{"formula": "monoclinic PbK2Cl4F2", "sg": "C2/m", "xc": "r2SCAN+rVV10", "computed lowest direct energy gap with spin–orbit effects [eV]": 2.18}
{"formula": "K2MgSnTe4", "sg": "I-42m", "xc": "derived from AMSET without the carriers' screening of phonons (r2SCAN's bands fitted to HSE06's, with spin-orbit coupling), and from the phonons' Boltzmann equation (r2SCAN+rVV10)", "maximum p-type thermoelectric figure of merit at 600 K (κL scaled from 300 K)": 0.653}
{"formula": "tetragonal InTi2Sb3", "sg": "P-4m2", "xc": "DFT-r2SCAN", "basal-plane resistivity due to electron-phonon scattering at 300 K [μΩ-cm]": 38.52, "c-axis electron-phonon resistivity at 300 K [μΩ-cm]": 187.5, "total EPC strength λ": 0.515, "electron mean free path λ (300 K) [nm]": 4.606}
{"formula": "monoclinic SnCoBr6", "sg": "C2/c", "xc": "r2SCAN+U+rVV10", "atomic volume [Å³/atom]": 29}
{"formula": "tetragonal GaSrBa", "sg": "I4mm", "xc": "r2SCAN+rVV10", "elastic constant C11 [GPa]": 39.4, "elastic constant C12 [GPa]": 13.0, "elastic constant C13 [GPa]": 10.8, "elastic constant C33 [GPa]": 23.9, "elastic constant C44 [GPa]": 10.2, "elastic constant C66 [GPa]": 19.7}
{"formula": "CaMg2AlN3", "sg": "P63mc", "xc": "r2SCAN+rVV10", "shear elastic modulus [GPa]": 82, "elastic modulus [GPa]": 201}
{"formula": "hexagonal Ir3ScB3", "sg": "P6_3/m", "xc": "DFT-r2SCAN", "DOS(EF) (with SOC) [per eV per atom]": 0.37, "cohesive energy including spin-orbit coupling [eV per atom]": 6.53}
{"formula": "trigonal TiGeMoO6", "sg": "P-31c", "xc": "DFT-HSE06", "computed energy gap [eV]": 1.6}